DFT results

r2SCAN with HSE06 band edges gives YGa in contact with c-BN(110) (remark: this method failed its lab check) an electron barrier of 2.34 eV and a hole barrier of 3.44 eV.
r2SCAN+rVV10 with HSE06 band edges gives hexagonal Ti(10-10)/orthorhombic BaPdS2(010) (remark: this method failed a lab check: a barrier's change between two metals on one substrate) an electron barrier of -0.13 eV and a hole barrier of 1.33 eV.